Calculated properties

DFT-r2SCAN gives cubic Nb6GeSb in Pm-3 a formation energy of -0.34 eV per atom. DFT-r2SCAN gives hexagonal LaCu5Sn in P63/mmc a formation energy of -0.25 eV per atom. vdW-DF3-opt2 gives Sn2GeS2Se4 in P3m1 a formation energy of -0.29 eV per atom. DFT-r2SCAN predicts that monoclinic Cu2Au6Zn in C2/m has a formation energy of -0.08 eV per atom. DFT-r2SCAN gives orthorhombic ScFeGe2 in Pbam a formation energy of -0.48 eV per atom. DFT-r2SCAN predicts that tetragonal Lu5ScAl2N in I4mm has a formation energy of -0.66 eV per atom. r²SCAN+rVV10 gives AuGaZrO4 in C2/m a formation energy of -2.29 eV per atom. DFT (LDA) gives rhombohedral ScHf3Co8 in R3m (remark: doubtful: it includes the strain energy of another functional's geometry) a formation energy of -0.46 eV per atom. DFT-r2SCAN gives monoclinic Sc2Ti4Ga3C3 in C2/c a formation energy of -0.84 eV per atom. DFT-r2SCAN predicts that trigonal NaLiNb2Te4 in P-3m1 has a formation energy of -0.77 eV per atom. r²SCAN+U predicts that Sr2AcUO6 in P21/c has a formation energy of -3.50 eV per atom. DFT-HSE06 gives cubic Ca3InO in Pm-3m (remark: doubtful: it includes the strain energy of another functional's geometry) a formation energy of -1.44 eV per atom. DFT-r2SCAN predicts that tetragonal Sc5RuCu4 in P4/mmm has a formation energy of -0.36 eV per atom. r²SCAN+rVV10 gives rhombohedral AlBPN in R3m a formation energy of -0.90 eV per atom. PBEsol+D3(BJ) gives triclinic C5H9NO3S in P1 a formation energy of -0.57 eV per atom. MACE-MPA-0 (machine-learned potential) gives orthorhombic SnGe2SiO8 in Cmmm a formation energy of -1.99 eV per atom. r²SCAN+rVV10 gives monoclinic Ho3Er2Se6 in C2/m a formation energy of -2.15 eV per atom. DFT-r2SCAN predicts that CdGa4Sb4Se in Cm has a formation energy of -0.33 eV per atom. r²SCAN+rVV10 predicts that triclinic RbPaCl14 in P1 has a formation energy of -1.12 eV per atom. r²SCAN+rVV10 gives orthorhombic GaAlPBi in Pmn21 a formation energy of -0.15 eV per atom. LAK gives tetragonal WRuNi2 in P4/mmm a formation energy of 0.07 eV per atom. DFT-r2SCAN predicts that cubic Zr3SnN in Pm-3m has a formation energy of -0.94 eV per atom. r²SCAN+rVV10 predicts that monoclinic Co3AsP in P21/m has a formation energy of -0.23 eV per atom. DFT-HSE06 gives rhombohedral W2NiAl3 in R-3m a formation energy of -0.28 eV per atom.